{"formula": "monoclinic C6H10O5", "sg": "C2", "xc": "r²SCAN+rVV10 shifted to the HSE06 gap", "direct absorption edge (α = 1 μm⁻¹) [eV]": 6.10, "calculated absorption onset energy minus bandgap [eV]": 0.10, "direct absorption edge (α = 10 μm⁻¹) [eV]": 6.96, "α_dir(589 nm) [per μm]": 0.00, "photovoltaic efficiency limit of a 0.5 μm film from direct optical transitions [%]": 0.0}
{"formula": "monoclinic C15H18ClNO4S", "sg": "P21", "xc": "r²SCAN+rVV10 shifted to the HSE06 gap", "direct absorption edge (α = 1 μm⁻¹) [eV]": 5.01, "calculated absorption onset energy minus bandgap [eV]": 0.05, "direct absorption edge (α = 10 μm⁻¹) [eV]": 5.06, "α_dir(589 nm) [per μm]": 0.00, "photovoltaic efficiency limit of a 0.5 μm film from direct optical transitions [%]": 0.0}
{"formula": "triclinic Na2Nb4O19Se4", "sg": "P-1", "xc": "r²SCAN shifted to the HSE06 gap", "direct absorption edge (α = 1 μm⁻¹) [eV]": 4.17, "calculated absorption onset energy minus bandgap [eV]": 0.33, "direct absorption edge (α = 10 μm⁻¹) [eV]": 4.66, "α_dir(589 nm) [per μm]": 0.00, "photovoltaic efficiency limit of a 0.5 μm film from direct optical transitions [%]": 0.0}
{"formula": "monoclinic Ge(SO4)2·2H2O", "sg": "P21/c", "xc": "r²SCAN+rVV10 shifted to the HSE06 gap", "direct absorption edge (α = 1 μm⁻¹) [eV]": 6.94, "calculated absorption onset energy minus bandgap [eV]": 0.49, "direct absorption edge (α = 10 μm⁻¹) [eV]": 7.32, "α_dir(589 nm) [per μm]": 0.00, "photovoltaic efficiency limit of a 0.5 μm film from direct optical transitions [%]": 0.0}
{"formula": "C28H34N8O4Se2", "sg": "P-1", "xc": "r²SCAN+rVV10 shifted to the HSE06 gap", "direct absorption edge (α = 1 μm⁻¹) [eV]": 3.17, "calculated absorption onset energy minus bandgap [eV]": 0.04, "direct absorption edge (α = 10 μm⁻¹) [eV]": 3.21, "α_dir(589 nm) [per μm]": 0.00, "photovoltaic efficiency limit of a 0.5 μm film from direct optical transitions [%]": 2.7}
{"formula": "monoclinic ordered VBr0.5Cl1.5", "sg": "C2/m", "xc": "r²SCAN+U+rVV10 shifted to the HSE06 gap", "direct absorption edge (α = 1 μm⁻¹) [eV]": 4.32, "calculated absorption onset energy minus bandgap [eV]": 0.17, "direct absorption edge (α = 10 μm⁻¹) [eV]": 5.46, "α_dir(589 nm) [per μm]": 0.00, "photovoltaic efficiency limit of a 0.5 μm film from direct optical transitions [%]": 0.0}
{"formula": "Hg3HfTe2F6", "sg": "P-3m1", "xc": "r²SCAN+rVV10 shifted to the HSE06 gap", "direct absorption edge (α = 1 μm⁻¹) [eV]": 3.54, "calculated absorption onset energy minus bandgap [eV]": 0.23, "direct absorption edge (α = 10 μm⁻¹) [eV]": 3.63, "α_dir(589 nm) [per μm]": 0.00, "photovoltaic efficiency limit of a 0.5 μm film from direct optical transitions [%]": 1.0}
{"formula": "orthorhombic SnBaF4", "sg": "Amm2", "xc": "r²SCAN shifted to the HSE06 gap", "direct absorption edge (α = 1 μm⁻¹) [eV]": 5.45, "calculated absorption onset energy minus bandgap [eV]": 1.18, "direct absorption edge (α = 10 μm⁻¹) [eV]": 5.52, "α_dir(589 nm) [per μm]": 0.00, "photovoltaic efficiency limit of a 0.5 μm film from direct optical transitions [%]": 0.0}